{"formula": "Y₂Au₃In", "sg": "Fmmm, No. 69", "xc": "DFT-r2SCAN", "unit cell volume (48 atoms) [Å³]": 1059}
{"formula": "Mg₃ZnO₄", "sg": "R3̄m, No. 166", "xc": "MACE-MPA-0 (machine-learned potential)", "unit-cell volume (hexagonal axes) [Å³]": 234.6, "number of atoms in the cell": 24, "volume per atom [Å³]": 9.775}